At the HSE06 hybrid DFT level, monoclinic TbI3O9 [P2_1/c] (remark: 4f levels left out) shows a calculated band gap of 5.01 eV.
At the r2SCAN+U level, trigonal PuYBaO6 [P-31c] shows a magnetization M of 0.11 μB per atom.